{"formula": "CsCuHfSe3", "sg": "Cmcm, orthorhombic", "xc": "HSEsol", "volume of the unit cell (Z = 4) [Å³]": 618.2}
{"formula": "CaNi2Al5", "sg": "Immm", "xc": "r2SCAN meta-GGA", "unit cell volume [Å³]": 266.2, "number of atoms in the cell": 16, "volume per atom [Å³]": 16.64}